DFT results

[SevenNet-l3i5 (machine-learned potential)] MnIrCo4 (F-43m, #216): unit-cell volume (Z = 4) = 286.3 Å³
[Stillinger-Weber (force field)] Cd7ZnSeTe7 (R3m, #160): unit-cell volume (hexagonal axes) = 1554 Å³, number of formula units Z = 3, volume per atom = 32.38 Å³